First-principles data

1. RuNi7 (Fm-3m): PBEsol cell volume (32 atoms) 346.5 Å³
2. Cu6AlGe (Pmm2): r2SCAN cell volume 97.68 Å³, number of formula units Z 1
3. NaLuSn (Pnma): r2SCAN cell volume (Z = 4) 355.3 Å³
4. Ca6Si2SO (C2/m): MACE-MPA-0+D3(BJ) (machine-learned potential) cell volume (Z = 2) 469.8 Å³, volume per atom 23.49 Å³
5. ordered Ca2Se0.5S2.5 (Cm): PBEsol cell volume (20 atoms) 439.3 Å³
6. WMo3N6 (C2/m): r2SCAN cell volume 860.8 Å³, number of formula units Z 8, volume per atom 10.76 Å³
7. TmCuMo2O8 (C2/c): r2SCAN cell volume (48 atoms) 542.9 Å³
8. alpha-germanium monoselenide (Pnma): r2SCAN+D4 cell volume (Z = 4) 191.6 Å³
9. Ta2GaC MAX phase (P63/mmc): MACE-MPA-0 (machine-learned potential) cell volume (Z = 2) 115.6 Å³
10. CoSnF4 (P-1): r2SCAN+U+rVV10 cell volume 169.8 Å³, number of atoms in the cell 12
11. Ca3In2O6 (I4/mmm): vdW-DF3-opt1 cell volume (Z = 2) 315.2 Å³, volume per atom 14.33 Å³
12. PdIrGe (P4/nmm): r2SCAN cell volume 94.49 Å³, number of formula units Z 2, volume per atom 15.75 Å³
13. Sr2InAu3Ge4 (P-4m2): PBEsol cell volume 216.6 Å³, number of atoms in the cell 10
14. HfSnO4 (Pmn21): MACE-MPA-0 (machine-learned potential) cell volume 127.5 Å³, number of formula units Z 2, volume per atom 10.62 Å³
15. Fe2SiO4 (Pnma): vdW-DF2 cell volume (28 atoms) 333.2 Å³
16. Li4MgIn2SiTe4Se4 (P-42m): r2SCAN+rVV10 cell volume (16 atoms) 441.1 Å³
17. Ga4PAs2Bi (P-4m2): PET-MAD-S 1.6 (machine-learned potential) cell volume (8 atoms) 193.6 Å³
18. BaCaTi2O6 (P4mm): PBEsol cell volume 120.1 Å³, number of formula units Z 1, volume per atom 12.01 Å³
19. olivine-type Mn2GeTe4: r2SCAN+rVV10 cell volume 802.8 Å³, number of formula units Z 4, volume per atom 28.67 Å³
20. RhNiTi2Al4 (Imm2): SevenNet-0 (machine-learned potential) (remark: doubtful: it relaxed to a cell whose proportions differ from the given one's by over 8%) cell volume 465.2 Å³, number of formula units Z 4
21. Ti4TaC5 (I4/mmm): MACE-MPA-0 (machine-learned potential) cell volume (20 atoms) 207.7 Å³
22. 9R-barium ruthenate (R-3m): r2SCAN cell volume (hexagonal axes, 45 atoms) 621.5 Å³, volume per atom 13.81 Å³
23. BaNiS2 (P4/nmm): optB86b-vdW cell volume (Z = 2) 169.8 Å³
24. Ga3AlN2P2 (Cmm2): r2SCAN cell volume 244.6 Å³, number of formula units Z 2